Calculated properties

aluminum monobromide (AlBr) (F-43m, #216); r²SCAN; theoretical density 2.02 g cm⁻³; energy relative to competing phases 929 meV/atom; cohesive energy (E_coh) 2.37 eV per atom
CuC4N3 (Ima2, #46); HSE06+D3; theoretical density 2.166 g cm⁻³; average distance from each atom to its closest neighbor 1.280 angstrom; lattice parameter a 7.753 angstrom; unit-cell edge length b 10.76 angstrom; cell parameter along the c axis 5.647 angstrom; mean distance between the copper site and the 3 closest atoms 1.912 angstrom
AuCaSb (P63mc, #186); r²SCAN; theoretical density 7.91 g cm⁻³; energy relative to competing phases -105 meV/atom; cohesive energy (E_coh) 3.61 eV per atom; electronic density of states at the Fermi level N(EF) 0.02 per eV per atom
BaTl2GeTe4 (I-42m, #121); r²SCAN; theoretical density 6.58 g cm⁻³; energy relative to competing phases 23 meV/atom; cohesive energy (E_coh) 3.10 eV per atom
Pd2LaBa (Pbcm, #57); r²SCAN; theoretical density 7.20 g cm⁻³; energy relative to competing phases -1 meV/atom; cohesive energy (E_coh) 4.26 eV per atom; electronic density of states at the Fermi level N(EF) 0.62 per eV per atom
PtN2 (Pa-3); r²SCAN; theoretical density 13.23 g cm⁻³; energy relative to competing phases 359 meV/atom; cohesive energy (E_coh) 4.74 eV per atom
Ta4TiAlLa4TlO20 (P21, #4); r²SCAN; theoretical density 7.63 g cm⁻³; energy relative to competing phases 54 meV/atom; cohesive energy (E_coh) 7.00 eV per atom
SnGeC (C2/m, #12); r²SCAN; theoretical density 4.99 g cm⁻³; energy relative to competing phases 72 meV/atom; cohesive energy (E_coh) 4.85 eV per atom; electronic density of states at the Fermi level N(EF) 0.03 per eV per atom